Mg₃Hf₂TiIr₃Ga₃ (space group No. 44) | PBEsol | unit cell volume: 374.0 Å³ | number of atoms in the cell: 24